Within PBEsol, CoPt2 in I4/mmm is found to have a magnetic moment per formula unit of 2.58 μB.
EuYBrF4 in Pmma was studied in r2SCAN (remark: the magnetic order is undecided), where its total spin moment per formula unit equals 7.0 μB.
Within HSE06, Y2Cu2O5 in I41/amd is found to have a total spin moment of 0.00 μB/formula unit.
Within r2SCAN, GdYP2 in R-3m is found to have a magnetic moment per formula unit of 6.98 μB.